DFT results

DyRbS2 (R-3m) by r2SCAN+rVV10 shifted to the HSE06 gap (remark: 4f levels left out) → onset of direct absorption at 1 per μm 3.92 eV, computed onset above band gap 0.73 eV, onset of direct absorption at 10 per μm 3.97 eV, direct absorption at 589 nm 0.00 per μm, efficiency of an ideal solar cell 0.5 μm thick by direct absorption 0.1 %
Cs2SiH4F2 (C2/m) by r2SCAN shifted to the HSE06 gap → onset of direct absorption at 1 per μm 4.91 eV, computed onset above band gap 0.46 eV, onset of direct absorption at 10 per μm 5.65 eV, direct absorption at 589 nm 0.00 per μm, efficiency of an ideal solar cell 0.5 μm thick by direct absorption 0.0 %
Rb2BaMgF6 (P21/c) by r2SCAN shifted to the HSE06 gap → onset of direct absorption at 1 per μm 8.68 eV, computed onset above band gap 0.25 eV, onset of direct absorption at 10 per μm 9.50 eV, direct absorption at 589 nm 0.00 per μm, efficiency of an ideal solar cell 0.5 μm thick by direct absorption 0.0 %
C8H8N2Na2O14U (P-1) by r2SCAN+U shifted to the HSE06 gap → onset of direct absorption at 1 per μm 3.72 eV, computed onset above band gap 0.08 eV, onset of direct absorption at 10 per μm 4.19 eV, direct absorption at 589 nm 0.00 per μm, efficiency of an ideal solar cell 0.5 μm thick by direct absorption 0.5 %